Compound	Theory	Interface energy [J/m²]
NbPt2 in contact with Ge (100)	DFT-r2SCAN	0.74
La2Ni3 in contact with ZnS (001)	DFT-r2SCAN	-2.31
Cd in contact with AlGaN2 (0001)	DFT-r2SCAN	1.16
WNi4 in contact with AlGaAs2 (001)	DFT-r2SCAN	0.92
TiAl in contact with BP (001)	DFT-r2SCAN	0.88
GdB6 in contact with 6H-SiC (0001)	DFT-r2SCAN	2.19
Ni2Si in contact with c-BN (110)	DFT-r2SCAN	3.85